According to r2SCAN+D3(BJ), TiZrSe4 [P2/m] has a volume of the unit cell of 142.0 Å³ and a number of formula units Z of 1.
At the PET-OMat-S (machine-learned potential) level, MoSiC2 [P-4m2] shows a unit cell volume of 46.88 Å³ and a number of atoms in the cell of 4.
At the r²SCAN level, Ge5C3 [P-43m] shows a cell volume (8 atoms) of 115.2 Å³.
At the r²SCAN level, InNi6Sb [P-6m2] shows a unit cell volume (Z = 1) of 100.2 Å³.
At the GGA-PBEsol level, HfOs [Pm-3m] shows a cell volume V of 33.37 Å³ and a number of atoms in the cell of 2.
At the DFT-LDA level, Al2TaTi [P4/mmm] shows a conventional cell volume of 62.90 Å³ and a number of formula units Z of 1.
At the PET-MAD-S 1.6 (machine-learned potential) level, PbFCl-type SrFCl shows a unit cell volume of 119.2 Å³, a number of formula units Z of 2 and a volume per atom of 19.86 Å³.
According to rev-vdW-DF2, ScBN2 [P3m1] has a unit cell volume (12 atoms) of 115.4 Å³ and a volume per atom of 9.617 Å³.
According to HSEsol, BaTlAsO4 [Pnma] has a volume of the conventional unit cell of 472.6 Å³, a number of atoms in the cell of 28 and a volume per atom of 16.88 Å³.
At the GGA-PBE level, NbTiC2 [P4/mmm] shows a unit cell volume (Z = 1) of 42.97 Å³ and a volume per atom of 10.74 Å³.
According to MACE-MPA-0 (machine-learned potential), MoAs2 (molybdenum diarsenide) [C2/m] has a unit cell volume of 205.6 Å³ and a number of formula units Z of 4.
According to PBEsol+SOC, SnCo4U [F-43m] has a cell volume V (24 atoms) of 322.8 Å³.
At the DFT-LDA level, Bi2NbTa [Imm2] shows a volume of the conventional unit cell of 177.0 Å³ and a number of formula units Z of 2.
At the r²SCAN level, SnCuTe2 [R-3m] shows a unit cell volume (hexagonal axes, Z = 3) of 304.3 Å³.
According to GGA-PBEsol, Y3NS [C2/m] has a cell volume V of 411.8 Å³ and a number of atoms in the cell of 20.
According to PET-OMat-S (machine-learned potential), Mg6LaZr [P4/mmm] has a cell volume V (8 atoms) of 192.3 Å³.
According to r²SCAN, Ga2SiO5 [P321] has a volume of the unit cell of 935.2 Å³ and a number of atoms in the cell of 80.
At the r²SCAN level, SnTiHfC [P-6m2] shows a unit-cell volume (8 atoms) of 129.0 Å³.
According to MACE-MPA-0 (machine-learned potential), B3P2N [Cmc21] has a volume of the unit cell (Z = 4) of 246.1 Å³.
According to rVV10, ZrSnBr8 [P2] has a unit-cell volume of 322.6 Å³ and a number of formula units Z of 1.
According to r2SCAN+D3(BJ), CdI2-type tin(IV) selenide has a conventional cell volume (Z = 1) of 78.89 Å³.
According to r2SCAN+rVV10, MoTiCoS6 [Pm] has a volume of the unit cell of 1232 Å³ and a number of formula units Z of 8.
According to HSE, SnGe2O6 [C2/c] has a cell volume V of 482.8 Å³ and a number of formula units Z of 4.
According to r²SCAN, Ra3CaTa2O9 [P-3m1] has a volume of the conventional unit cell (Z = 1) of 228.2 Å³ and a volume per atom of 15.21 Å³.
At the SCAN+rVV10 level, CoHf2 [I4/mcm] shows a conventional cell volume of 206.0 Å³ and a number of atoms in the cell of 12.
At the MACE-MPA-0 (machine-learned potential) level, MnSi2 [I4/mcm] shows a unit cell volume of 152.2 Å³ and a number of formula units Z of 4.
According to GGA-PBE, δ-TiH2 [Fm-3m] has a unit cell volume of 86.40 Å³ and a number of atoms in the cell of 12.
At the GGA-PBEsol level, Ba5As3 [P63/mcm] shows a unit cell volume (16 atoms) of 582.9 Å³.
According to PBE+D3(BJ), SiSe2 (silicon diselenide) [P42/mnm] has a unit cell volume (Z = 2) of 125.3 Å³ and a volume per atom of 20.88 Å³.
At the EAM (force field) level, Cu2Ni2Co [P-3m1] shows a volume of the conventional unit cell of 56.97 Å³ and a number of atoms in the cell of 5.
At the r2SCAN+U level, CoSeO3·H2O [P-1] shows a unit cell volume (16 atoms) of 209.3 Å³.
At the GGA-PBEsol level, HfZnO3 [R3c] shows a cell volume (hexagonal axes, Z = 6) of 342.5 Å³ and a volume per atom of 11.42 Å³.